Computed values

NbO2 in P21/c by r²SCAN → unit-cell volume (12 atoms) 130.2 Å³
beta-lead(II) orthovanadate by HSE → unit-cell volume 414.4 Å³, number of atoms in the cell 26
1T-hafnium(IV) selenide by optB88-vdW → unit-cell volume (3 atoms) 77.19 Å³, volume per atom 25.73 Å³
STa7 in P4/nmm by r²SCAN+D4 → unit-cell volume 283.0 Å³, number of formula units Z 2
InAlP2 in F-43m by SevenNet-l3i5 (machine-learned potential) → unit-cell volume 1502 Å³, number of formula units Z 16
CrRh2 in Immm by MACE-MPA-0 (machine-learned potential) (remark: not the ground state) → unit-cell volume 80.85 Å³, number of atoms in the cell 6, volume per atom 13.48 Å³
Au5Pd4Zn2 in P2/m by r²SCAN → unit-cell volume 176.4 Å³, number of atoms in the cell 11, volume per atom 16.04 Å³
InSrZn2 in F-43m by LDA → unit-cell volume (16 atoms) 336.4 Å³, volume per atom 21.03 Å³
HfIn in P4/nmm by AM05 → unit-cell volume (4 atoms) 87.89 Å³, volume per atom 21.97 Å³
antiperovskite AlCY3 by HSEsol → unit-cell volume (Z = 1) 113.9 Å³
Cd6MgHg5S6Te6 in P31m by r²SCAN → unit-cell volume (24 atoms) 725.6 Å³
PbTe2Zn in Cm by rVV10 → unit-cell volume (Z = 2) 284.8 Å³
Zn3STe2 in C222 by GGA-PBEsol → unit-cell volume (12 atoms) 269.2 Å³
Ge2STe in R3m by GGA-PBEsol → unit-cell volume (hexagonal axes) 268.9 Å³, number of formula units Z 3
caesium platinide in Fm-3m by LAK → unit-cell volume (Z = 4) 582.3 Å³
Cs2KRbS2 in P-4m2 by PBEsol+D3(BJ) → unit-cell volume (6 atoms) 224.2 Å³, volume per atom 37.36 Å³
AlAs4GaIn2 in P-42m by PBE+D3 → unit-cell volume 207.0 Å³, number of formula units Z 1
AlAs3BGaInSb in Pm by r²SCAN → unit-cell volume 184.0 Å³, number of formula units Z 1, volume per atom 23.00 Å³
CrLiSe2 in R-3m by WC → unit-cell volume (hexagonal axes, Z = 3) 216.2 Å³
CN3Zr4 in Pm by MACE-MPA-0 (machine-learned potential) → unit-cell volume (8 atoms) 112.2 Å³
platinum by MEAM (force field) → unit-cell volume 60.12 Å³, number of atoms in the cell 4
Cr2O8Sr3 in R-3m by MACE-MPA-0 (machine-learned potential) → unit-cell volume (hexagonal axes) 565.4 Å³, number of atoms in the cell 39
Al3BN2As2 in P3m1 by r²SCAN+SOC → unit-cell volume 112.3 Å³, number of formula units Z 1
Nb4CoRu3Al2 in C2 by PET-OMat-S (machine-learned potential) → unit-cell volume 322.2 Å³, number of formula units Z 2